DFT results

amorphous Sn29In28Zn25Ga18 oxide | r2SCAN+rVV10 (remark: a learned potential made the glass) | mass density: 6.29 g/cm^3
Li2VF6 in #148 | r2SCAN+rVV10 | ρ: 3.02 g/cm^3 | signed distance to the hull of all other phases (positive above): 84 meV per atom | cohesive energy Ec: 4.65 eV per atom
Ba2HfSe2S2 in #139 | rev-vdW-DF2 | ρ: 5.63 g/cm^3 | signed distance to the hull of all other phases (positive above): -27 meV per atom
glassy 46.6SiO2–22.7Al2O3–30.7CaO (mol%) | r2SCAN+rVV10 (remark: a learned potential made the glass) | mass density: 2.711 g/cm^3 | elastic modulus: 82.017 GPa | mean cation coordination number: 4.590 | mean bond length: 1.938 Å | formation energy: -3.182 eV per atom
Cu2Ga2TaSe5 in #2 | r2SCAN+rVV10 | ρ: 6.48 g/cm^3 | signed distance to the hull of all other phases (positive above): 78 meV per atom | cohesive energy Ec: 4.18 eV per atom | density of states at the Fermi level: 0.22 per eV per atom
Nb2N in #164 | DFT-r2SCAN | ρ: 8.08 g/cm^3 | cohesive energy Ec: 6.80 eV per atom | density of states at the Fermi level: 0.398 per eV per atom; vs expt.: Nb2N (β, hexagonal, L'3 type, P63/mmc): density 8.33 g/cm³ (directly measured density)
LaBiMn2O6 in #26 | r2SCAN+U | ρ: 7.49 g/cm^3
Hf2Co6B in #225 | DFT-r2SCAN | ρ: 11.43 g/cm^3 | signed distance to the hull of all other phases (positive above): 54 meV per atom | cohesive energy Ec: 5.55 eV per atom | density of states at the Fermi level: 0.31 per eV per atom